Computed values

orthorhombic manganese gallium molybdenum oxide MnGa$_{2}$MoO$_{8}$ (space group Cmmm) was studied in r²SCAN+U, where its total magnetic moment per atom equals 0.00 Bohr magnetons per atom.
Within a dielectric-dependent hybrid+SOC, β-AlGaO$_{3}$/β-(Al$_{0.75}$Ga$_{0.25}$)$_{2}$O$_{3}$, strained to β-Al$_{0.75}$Ga$_{1.25}$O$_{3}$ ($\bar{2}$01) is found to have a conduction band step from β-AlGaO3 to β-(Al0.75Ga0.25)2O3 of 0.386 eV, a calculated energy gap of β-AlGaO$_{3}$ of 6.28 eV and a calculated energy gap of β-(Al0.75Ga0.25)2O3 of 6.86 eV.
Within GGA-PBEsol, tetragonal intermetallic BaCaZn (space group I4mm) is found to have a softest optical mode frequency at q = 0 (negative if unstable) of 78.69 cm-1, a phonon-limited basal-plane resistivity at 300 K of 42.81 uOhm cm, a phonon contribution to the c-axis resistivity at 300 K of 42.92 uOhm cm, an electron-phonon coupling constant λ of 0.471 and an electron mean free path at 300 K of 4.489 nm.
trigonal sodium barium lanthanum chloride NaBaLaCl$_{6}$ (space group P$\bar{3}$1c) was studied in r²SCAN+SOC, where its r2SCAN-calculated gap including spin-orbit effects equals 5.18 eV.
In on the Se site in orthorhombic barium indium selenide BaIn$_{2}$Se$_{4}$ (space group Fddd) (site 32h at 0.02 0.09 0.75) was studied in r²SCAN+rVV10 with HSE06 band edges (remark: further charges may be stable), where its ZPL position for electron capture by a center of charge +2 equals 1.92 eV, its average vibrational quantum for electron capture by a centre of charge +2 equals 15 meV and its PL peak position for radiative electron capture by the +2 charge state equals 1.51 eV.
Within LDA, tetragonal scandium manganese silicide ScMnSi (space group P4/nmm) is found to have a mean atomic volume of 14.9 Å^3/atom.
A self-localized hole in hexagonal sodium barium palladium hydride NaBaPdH$_{3}$ (space group P6$_{3}$/mmc) was studied in r²SCAN (remark: no self-trapped carrier was found), where its E$_{trap}$ equals 0.00 eV.
K2In2GeO6 (space group C2/m) was studied in r²SCAN shifted to the HSE06 gap, where its RI (long-wavelength limit) equals 1.79, its high-frequency dielectric constant equals 3.21, its refractive index at 589 nm equals 1.82, its optical anisotropy Δn in the long-wavelength limit equals 0.084, its Δn at 589 nm equals 0.091 and its Abbe number V$_{d}$ equals 37.
Within r²SCAN, a monoclinic intermetallic Hf$_{2}$Ni$_{6}$Pt(26$\bar{1}$) slab (space group C2/m) (no spin) is found to have an electron work function of 4.23 eV.
La on Sr's site in scheelite SrWO4 (space group I41/a) (in the growth that favours it most) was studied in r²SCAN with HSE06 band edges (remark: further charges may be stable), where its defect formation energy at mid-gap equals -1.13 eV.
Within HSE06, trigonal ordered Hg$_{0.5}$Cd$_{0.5}$Se$_{0.5}$Te$_{0.5}$ (space group P3m1) (+1.2% uniaxial strain along [1-100]) is found to have a calculated smallest direct gap of 0.177 eV.
Within r²SCAN, monoclinic yttrium beryllium fluoride YBeF$_{5}$ (space group C2/c) is found to have a mean atoms-in-molecules (AIM) charge on Y of 2.44 e, a mean atoms-in-molecules (AIM) charge on Be of 1.79 e and a mean atoms-in-molecules (AIM) charge on F of -0.84 e.
Cs8In2O7 (space group P21/c) was studied in HSE06, where its calculated electronic band gap equals 3.39 eV.
orthorhombic Ag$_{2}$AsOF$_{5}$ (space group Imm2) was studied in HSE06, where its calculated smallest direct band-gap energy E$_{g}$,dir equals 3.28 eV and its calculated band gap with SOC equals 3.21 eV.
Interstitial S in YPS4 (space group I41/acd) was studied in HSE06, where its E(0/2+) - E$_{VBM}$ equals 0.89 eV, its E$_{CBM}$ - E(0/2+) equals 2.32 eV, its E(2-/0) - E$_{VBM}$ equals 2.54 eV and its E$_{CBM}$ - E(2-/0) equals 0.67 eV.
Within PET-OMAD-S (machine-learned potential), monoclinic indium aluminum gallium phosphide In$_{3}$Al$_{2}$GaP$_{6}$ (space group C2/m) is found to have a compression modulus of 86 GPa.
ZnInGaS4 (space group I-4) (at 300 K) was studied in r²SCAN, where its intragrain lattice thermal conductivity along a for a grain size of 100 nm equals 3.9 W m⁻¹ K⁻¹, its single-grain lattice thermal conductivity κ$_{l}$ (b axis, 100 nm grain) equals 3.9 W m⁻¹ K⁻¹ and its lattice thermal conductivity κ$_{L}$ of an individual 100 nm crystallite along the c axis equals 5.3 W m⁻¹ K⁻¹.
orthorhombic lanthanum palladium germanide LaPdGe$_{2}$ (space group Cmcm) was studied in r²SCAN, where its √⟨u_a²⟩ of La at 298 K equals 0.082 Å, its root-mean-square displacement of lanthanum atoms along b at 298 K equals 0.085 Å, its rms displacement of La along c at 298 K equals 0.085 Å, its √⟨u_a²⟩ of Pd at 298 K equals 0.094 Å, its root-mean-square displacement of palladium atoms along b at 298 K equals 0.085 Å and its rms displacement of Pd along c at 298 K equals 0.090 Å.
Within r²SCAN, LaAu2Al2 (space group I4/mmm) is found to have a shortest Au–Al bond length of 2.58 Å and a shortest La–Au bond length of 3.37 Å.
Within rev-vdW-DF2, α-PtTi (+2% biaxial strain in the (001) plane) is found to have a density of states N(E) averaged over approximately E$_{F}$ ± 0.2 eV of 1.072 states/eV per atom and an average Fermi velocity of 3.179 10⁵ m/s.
ZnSiAs$_{2}$(101) grown on ZnSnP$_{2}$(101), lattice match 2 was studied in HSE06 (remark: not checked against measurements), where its valence band step from ZnSnP$_{2}$ to ZnSiAs$_{2}$ equals 0.20 eV and its conduction band step from ZnSnP$_{2}$ to ZnSiAs$_{2}$ equals 0.17 eV.
Within r²SCAN+U, rhombohedral CeCs$_{2}$Ge$_{2}$O$_{6}$ (space group R$\bar{3}$m) is found to have an EFG V$_{zz}$ (Ge) of -1.86 ×10²¹ V/m², an electric field gradient asymmetry η at the germanium nucleus of 0.00, a Ge NQCC (absolute value) of 8.79 MHz, a highest Ge NQR frequency of 1.47 MHz, an EFG V$_{zz}$ (O) of 8.48 ×10²¹ V/m² and an electric field gradient asymmetry η at the oxygen nucleus of 0.14.
Within r²SCAN, Ca3Au2Zn (space group Pnma) is found to have a shortest Au–Zn bond length of 2.59 Å and a shortest Ca–Zn bond length of 3.04 Å.
orthorhombic gallium iridium sulfide GaIrS (space group Pmn2$_{1}$) was studied in r²SCAN (remark: signs depend on the cell's orientation), where its piezoelectric strain tensor component d$_{15}$ equals -2.5 pC/N, its piezoelectric strain tensor component d$_{24}$ equals 2.0 pC/N, its piezoelectric strain tensor component d$_{31}$ equals 0.0 pC/N, its piezoelectric strain tensor component d$_{32}$ equals 0.9 pC/N and its piezoelectric strain tensor component d$_{33}$ equals 1.0 pC/N.
Ta6Si5 (space group Ibam) was studied in r²SCAN, where its DOS(E$_{F}$) (with SOC) equals 0.43 per eV per atom and its spin-orbit-corrected cohesive energy E$_{coh}$ equals 6.74 eV/atom.
Within r²SCAN, double perovskite TiCa$_{2}$SiO$_{6}$ is found to have an E$_{hull}$ of 82 meV/atom, an E$_{coh}$ of 6.34 eV/atom and a density of 4.11 g/cm3.
Vacancy-mediated Se self-diffusion in cubic dysprosium selenide DySe (space group Fm$\bar{3}$m) (path: the easiest) was studied in r²SCAN on a learned potential's paths, where its E$_{mig}$ equals 1.65 eV.
Ti2C (space group P-3m1) was studied in RPA@r²SCAN, where its formation energy per atom equals -0.64 eV/atom.
Within r²SCAN, rhombohedral Pu$_{3}$Na$_{4}$SbS$_{8}$ (space group R$\bar{3}$m) is found to have a mean atoms-in-molecules (AIM) charge on Na of 0.87 e, a mean atoms-in-molecules (AIM) charge on Pu of 1.81 e, a mean atoms-in-molecules (AIM) charge on Sb of 1.30 e and a mean atoms-in-molecules (AIM) charge on S of -1.27 e.
Within r²SCAN, Y2Pd9Pt (space group P4/mmm) is found to have an abs. cross section per particle volume (small sphere in water, 400–700 nm) of 13 μm²/μm³ and an abs. cross section per particle volume (small sphere in water, 700–1350 nm) of 5.4 μm²/μm³.
Within r²SCAN shifted to the HSE06 gap, orthorhombic lithium zinc hydride Li$_{2}$ZnH$_{4}$ (space group Pnma) is found to have a RI (long-wavelength limit) of 1.88, a high-frequency dielectric constant of 3.55, a refractive index at 589 nm of 1.94, an optical anisotropy Δn in the long-wavelength limit of 0.031, a Δn at 589 nm of 0.033 and an Abbe number V$_{d}$ of 23.
ZrMnPd6 (space group P4/mmm) was studied in r²SCAN, where its plasma frequency equals 3.85 eV, its root-mean-square Fermi velocity equals 3.71 ×10⁵ m/s, its λ × ρ$_{0}$ equals 14.6 ×10⁻¹⁶ Ω m², its smallest principal plasma frequency equals 2.75 eV, its max. plasma freq. equals 4.30 eV and its product of resistivity and electron mean free path along the most favourable axis equals 12.7 ×10⁻¹⁶ Ω m².